DFT results

[DFT (PBE)] MoPt2-type VPt2 [Immm, #71]: unit cell volume = 88.25 Å³, number of formula units Z = 2